Computed values

We ran vdW-DF-cx on the yttrium silver selenide YAgSe$_2$ (C2) and found that its unit-cell volume is 192.7 Å³ and its number of atoms in the cell is 8. We ran r2SCAN meta-GGA on Ca$_5$Ga$_4$Pb intermetallic (P4/mmm) and found that its unit cell volume is 253.7 Å³, its number of formula units Z is 1 and its volume per atom is 25.37 Å³.